{"formula": "Ba4Zr3TiO12", "sg": "I4mm", "case": "holes", "xc": "HSE06 + spin-orbit coupling", "highest power factor over relaxation time (300 K) [×10¹⁰ W/(m K² s)]": 30, "highest power factor over relaxation time (600 K) [×10¹⁰ W/(m K² s)]": 54, "highest power factor over relaxation time (900 K) [×10¹⁰ W/(m K² s)]": 62}
{"formula": "BaH2O4Sn2", "sg": "P21/m", "case": "mobile holes (h⁺)", "xc": "r2SCAN + spin-orbit coupling", "highest power factor over relaxation time (300 K) [×10¹⁰ W/(m K² s)]": 7.2, "highest power factor over relaxation time (600 K) [×10¹⁰ W/(m K² s)]": 14, "highest power factor over relaxation time (900 K) [×10¹⁰ W/(m K² s)]": 19}
{"formula": "Bi4O11Ta2", "sg": "P-1", "case": "n-type carriers", "xc": "r2SCAN + spin-orbit coupling", "highest power factor over relaxation time (300 K) [×10¹⁰ W/(m K² s)]": 6.8, "highest power factor over relaxation time (600 K) [×10¹⁰ W/(m K² s)]": 9.9, "highest power factor over relaxation time (900 K) [×10¹⁰ W/(m K² s)]": 11}
{"formula": "CdHgO2", "sg": "C2/m", "case": "n-type carriers", "xc": "r2SCAN + spin-orbit coupling", "remark": "The undoped crystal's own electrons and holes change the coefficient by 10 μV/K or more up to 10¹⁸ per cm³ at 900 K, and the second set's often at heavier doping and lower temperature too. Those values hang on the gap, and on giving electrons and holes the same relaxation time. r2SCAN usually makes a gap too narrow. HSE06 gives these bands a gap of 1.97 eV", "highest power factor over relaxation time (300 K) [×10¹⁰ W/(m K² s)]": 2.8, "highest power factor over relaxation time (600 K) [×10¹⁰ W/(m K² s)]": 7.7, "highest power factor over relaxation time (900 K) [×10¹⁰ W/(m K² s)]": 14}
{"formula": "Br6CaRb4", "sg": "R-3c", "case": "n-type carriers", "xc": "HSE06 + spin-orbit coupling", "highest power factor over relaxation time (300 K) [×10¹⁰ W/(m K² s)]": 2.5, "highest power factor over relaxation time (600 K) [×10¹⁰ W/(m K² s)]": 6.9, "highest power factor over relaxation time (900 K) [×10¹⁰ W/(m K² s)]": 12}
{"formula": "Ag2Ga2SeTe3", "sg": "C2", "case": "mobile holes (h⁺)", "xc": "r2SCAN + spin-orbit coupling", "remark": "The undoped crystal's own electrons and holes change the coefficient by 10 μV/K or more up to 10¹⁸ per cm³ at 900 K, and the second set's often at heavier doping and lower temperature too. Those values hang on the gap, and on giving electrons and holes the same relaxation time. r2SCAN usually makes a gap too narrow. HSE06 gives these bands a gap of 1.11 eV", "highest power factor over relaxation time (with a coefficient of at least 100 microvolt per K, 300 K) [×10¹⁰ W/(m K² s)]": 4.6}
{"formula": "As2SSe2", "sg": "R-3m", "case": "n-type carriers", "xc": "r2SCAN + spin-orbit coupling", "remark": "The undoped crystal's own electrons and holes change the coefficient by 10 μV/K or more up to 10¹⁸ per cm³ at 600 K and up to 10¹⁹ at 900 K, and the second set's often at heavier doping and lower temperature too. Those values hang on the gap, and on giving electrons and holes the same relaxation time. r2SCAN usually makes a gap too narrow. HSE06 gives these bands a gap of 0.80 eV", "highest power factor over relaxation time (300 K) [×10¹⁰ W/(m K² s)]": 11, "highest power factor over relaxation time (600 K) [×10¹⁰ W/(m K² s)]": 35, "highest power factor over relaxation time (900 K) [×10¹⁰ W/(m K² s)]": 75}
{"formula": "beta-barium hydroxide", "case": "mobile holes (h⁺)", "xc": "r2SCAN + spin-orbit coupling", "remark": "The holes are so heavy that they may hop rather than move in bands, which the calculation assumes", "highest power factor over relaxation time (300 K) [×10¹⁰ W/(m K² s)]": 4.0}